Calculated properties

crystal  symmetry  functional  remark  result
calcium ruthenium nitride Ca6RuN5  Cmcm, no. 63  r2SCAN meta-GGA  Some of its fitted couplings may be false, so none of these values can be relied on  mean spins with what they induce (Ru) 1 μB
LaMgNi4 intermetallic  F-43m, no. 216  r2SCAN meta-GGA  -  mean spins with what they induce (Ni) 0.18 μB
YCo3Sn2 intermetallic  P6/mmm, no. 191  r2SCAN meta-GGA  -  mean spins with what they induce (Co) 1.22 μB
strontium lanthanum molybdenum oxide Sr2LaMoO6  P2_1/c, no. 14  r2SCAN+U  -  mean spins with what they induce (Mo) 1 μB
Cs2AgHgF6  I4/mmm  r2SCAN meta-GGA  -  mean spins with what they induce (Ag) 1 μB
V2O5H2  C2/m, no. 12  r2SCAN+U+rVV10  -  mean spins with what they induce (V) 1 μB
MnWO4  Cmcm  r2SCAN+U  -  mean spins with what they induce (Mn) 5 μB
TiF3  Cmmm  r2SCAN+U  -  mean spins with what they induce (Ti) 1 μB
SrCuMgP2O8  P-1, no. 2  r2SCAN+U  -  mean spins with what they induce (Cu) 1 μB
bismuth manganese oxide Bi3MnO6  Cmc2_1, no. 36  r2SCAN+U  -  mean spins with what they induce (Mn) 4 μB
KCoRhSe3  P21/m  r2SCAN meta-GGA  With all its spins parallel, the crystal lies 68 meV per spin above this order in r2SCAN, which is far more than in the model. So its spins don't follow the model, and none of these values can be relied on  mean spins with what they induce (Co) 2.7 μB
NiAsF  P2_1, no. 4  r2SCAN meta-GGA  -  mean spins with what they induce (Ni) 1.24 μB